Computed values

Crystal; Space group; Method; Result
YbNi4Ga; Cmmm; r2SCAN meta-GGA; "number of electrons in occupied 4s states per Ga atom 1.2; barycentre of the filled part of the Ga 4s band referenced to the Fermi energy -7.46 eV; number of electrons in occupied 4p states per Ga atom 2.5; barycentre of the filled part of the Ga 4p band referenced to the Fermi energy -3.61 eV"
La8Zn2Ge; C2/m; r2SCAN meta-GGA; "number of electrons in occupied 4s states per Ge atom 1.4; barycentre of the filled part of the Ge 4s band referenced to the Fermi energy -8.15 eV; number of electrons in occupied 4p states per Ge atom 2.8; barycentre of the filled part of the Ge 4p band referenced to the Fermi energy -2.10 eV"
Ba2Pd6InSb; R-3m; r2SCAN meta-GGA; "number of electrons in occupied 5p states per Ba atom 6.0; barycentre of the filled part of the Ba 5p band referenced to the Fermi energy -13.76 eV; number of electrons in occupied 4d states per Pd atom 9.5; barycentre of the filled part of the Pd 4d band referenced to the Fermi energy -2.41 eV; number of electrons in occupied 5s states per In atom 1.2; barycentre of the filled part of the In 5s band referenced to the Fermi energy -5.95 eV"
Sc3MgC; P63/mmc; r2SCAN meta-GGA; "number of electrons in occupied 3d states per Sc atom 1.8; barycentre of the filled part of the Sc 3d band referenced to the Fermi energy -1.62 eV; number of electrons in occupied 2p states per C atom 3.5; barycentre of the filled part of the C 2p band referenced to the Fermi energy -2.72 eV"
C8H9BrOS; P-1; r2SCAN+rVV10; "number of electrons in occupied 3p states per S atom 4.0; VBM-referenced center of mass of the occupied S 3p partial DOS -2.38 eV; number of electrons in occupied 4p states per Br atom 5.1; VBM-referenced center of mass of the occupied Br 4p partial DOS -2.60 eV"
KSr2PuO5; Immm; r2SCAN+U; "number of electrons in occupied 2p states per O atom 5.0; VBM-referenced center of mass of the occupied O 2p partial DOS -1.92 eV"
delafossite PrCuO2; -; r2SCAN meta-GGA; "number of electrons in occupied 5d states per Pr atom 1.2; VBM-referenced center of mass of the occupied Pr 5d partial DOS -3.39 eV; number of electrons in occupied 3d states per Cu atom 9.5; VBM-referenced center of mass of the occupied Cu 3d partial DOS -1.07 eV; number of electrons in occupied 2p states per O atom 5.0; VBM-referenced center of mass of the occupied O 2p partial DOS -3.29 eV"
La2MnRh4Sb3; P-4m2; r2SCAN meta-GGA; "number of electrons in occupied 4d states per Rh atom 8.5; barycentre of the filled part of the Rh 4d band referenced to the Fermi energy -2.67 eV; number of electrons in occupied 5s states per Sb atom 1.5; barycentre of the filled part of the Sb 5s band referenced to the Fermi energy -10.32 eV; number of electrons in occupied 5p states per Sb atom 3.4; barycentre of the filled part of the Sb 5p band referenced to the Fermi energy -3.84 eV"
Ca3Mg9Ag2; Immm; r2SCAN meta-GGA; "number of electrons in occupied 4d states per Ag atom 9.9; barycentre of the filled part of the Ag 4d band referenced to the Fermi energy -5.18 eV"
Mn4Ni15In; P4/mmm; r2SCAN meta-GGA; "number of electrons in occupied 5p states per In atom 2.6; barycentre of the filled part of the In 5p band referenced to the Fermi energy -4.13 eV"
Hf2TiIr3; Immm; r2SCAN meta-GGA; "number of electrons in occupied 5d states per Hf atom 3.0; barycentre of the filled part of the Hf 5d band referenced to the Fermi energy -2.86 eV; number of electrons in occupied 3d states per Ti atom 2.8; barycentre of the filled part of the Ti 3d band referenced to the Fermi energy -3.00 eV; number of electrons in occupied 5d states per Ir atom 8.0; barycentre of the filled part of the Ir 5d band referenced to the Fermi energy -3.25 eV"
Li2Cd3(SeO3)4; P-1; r2SCAN meta-GGA; "number of electrons in occupied 4d states per Cd atom 9.9; VBM-referenced center of mass of the occupied Cd 4d partial DOS -6.50 eV; number of electrons in occupied 4p states per Se atom 2.1; VBM-referenced center of mass of the occupied Se 4p partial DOS -4.79 eV; number of electrons in occupied 2p states per O atom 5.0; VBM-referenced center of mass of the occupied O 2p partial DOS -2.75 eV"
Ti3Ir2Ga3; P-62m; r2SCAN meta-GGA; "number of electrons in occupied 4p states per Ga atom 2.3; barycentre of the filled part of the Ga 4p band referenced to the Fermi energy -3.40 eV"
BaZn(BO3)F; P-6; r2SCAN meta-GGA; "number of electrons in occupied 5p states per Ba atom 5.9; VBM-referenced center of mass of the occupied Ba 5p partial DOS -10.62 eV; number of electrons in occupied 3d states per Zn atom 9.9; VBM-referenced center of mass of the occupied Zn 3d partial DOS -4.05 eV; number of electrons in occupied 2p states per B atom 1.1; VBM-referenced center of mass of the occupied B 2p partial DOS -4.09 eV"
La2Ni5Ir5; Pmmm; r2SCAN meta-GGA; "number of electrons in occupied 5d states per La atom 2.3; barycentre of the filled part of the La 5d band referenced to the Fermi energy -2.97 eV; number of electrons in occupied 4f states per La atom 0.2; barycentre of the filled part of the La 4f band referenced to the Fermi energy -1.85 eV; number of electrons in occupied 3d states per Ni atom 8.8; barycentre of the filled part of the Ni 3d band referenced to the Fermi energy -1.82 eV"
Cu6TiNbS8; P-4m2; r2SCAN meta-GGA; "number of electrons in occupied 3d states per Cu atom 9.6; barycentre of the filled part of the Cu 3d band referenced to the Fermi energy -2.03 eV; number of electrons in occupied 3d states per Ti atom 3.0; barycentre of the filled part of the Ti 3d band referenced to the Fermi energy -2.42 eV; number of electrons in occupied 4d states per Nb atom 4.2; number of electrons in occupied 3p states per S atom 4.7"
ScMn6Sn2Ge4; P6/mmm; r2SCAN meta-GGA; "number of electrons in occupied 3d states per Sc atom 2.0; barycentre of the filled part of the Sc 3d band referenced to the Fermi energy -2.08 eV; number of electrons in occupied 3d states per Mn atom 5.9; barycentre of the filled part of the Mn 3d band referenced to the Fermi energy -2.11 eV; number of electrons in occupied 5s states per Sn atom 1.4; barycentre of the filled part of the Sn 5s band referenced to the Fermi energy -7.84 eV"
MnFeRu4Ga2; P4/mmm; r2SCAN meta-GGA; "number of electrons in occupied 3d states per Mn atom 5.5; barycentre of the filled part of the Mn 3d band referenced to the Fermi energy -2.73 eV; number of electrons in occupied 3d states per Fe atom 6.4; barycentre of the filled part of the Fe 3d band referenced to the Fermi energy -3.63 eV; number of electrons in occupied 4d states per Ru atom 7.4; barycentre of the filled part of the Ru 4d band referenced to the Fermi energy -2.52 eV"
Cu2HfAl; P63/mmc; r2SCAN meta-GGA; "number of electrons in occupied 3d states per Cu atom 9.6; barycentre of the filled part of the Cu 3d band referenced to the Fermi energy -3.89 eV; number of electrons in occupied 5d states per Hf atom 3.3; barycentre of the filled part of the Hf 5d band referenced to the Fermi energy -2.62 eV; number of electrons in occupied 3p states per Al atom 2.7; barycentre of the filled part of the Al 3p band referenced to the Fermi energy -3.23 eV"
C8H8DyNO9; P-1; r2SCAN+rVV10; "number of electrons in occupied 2p states per N atom 3.7; VBM-referenced center of mass of the occupied N 2p partial DOS -6.46 eV; number of electrons in occupied 1s states per H atom 0.5; VBM-referenced center of mass of the occupied H 1s partial DOS -6.55 eV; number of electrons in occupied 5d states per Dy atom 1.2; VBM-referenced center of mass of the occupied Dy 5d partial DOS -4.52 eV"
MnB; I41/amd; r2SCAN meta-GGA; "number of electrons in occupied 3d states per Mn atom 5.8; barycentre of the filled part of the Mn 3d band referenced to the Fermi energy -2.52 eV; number of electrons in occupied 2p states per B atom 2.7; barycentre of the filled part of the B 2p band referenced to the Fermi energy -5.09 eV"
hexagonal Li3Sb; P63/mmc; r2SCAN meta-GGA; "number of electrons in occupied 5s states per Sb atom 1.6; VBM-referenced center of mass of the occupied Sb 5s partial DOS -8.61 eV; number of electrons in occupied 5p states per Sb atom 4.9; VBM-referenced center of mass of the occupied Sb 5p partial DOS -1.68 eV"
AgAu5In2; Pbam; r2SCAN meta-GGA; "number of electrons in occupied 4d states per Ag atom 9.8; barycentre of the filled part of the Ag 4d band referenced to the Fermi energy -4.99 eV; number of electrons in occupied 5d states per Au atom 9.7; barycentre of the filled part of the Au 5d band referenced to the Fermi energy -4.75 eV; number of electrons in occupied 5s states per In atom 1.3; barycentre of the filled part of the In 5s band referenced to the Fermi energy -6.20 eV"
Y3Ni4Ge2Si2; Immm; r2SCAN meta-GGA; "number of electrons in occupied 4d states per Y atom 2.3; barycentre of the filled part of the Y 4d band referenced to the Fermi energy -2.74 eV; number of electrons in occupied 3d states per Ni atom 8.9; barycentre of the filled part of the Ni 3d band referenced to the Fermi energy -1.94 eV; number of electrons in occupied 4s states per Ge atom 1.3; barycentre of the filled part of the Ge 4s band referenced to the Fermi energy -8.65 eV"